DFT results

According to PBEsol, RbVOBrCl₃ [P1] has an average Cl nearest-neighbor distance of 2.265 Å.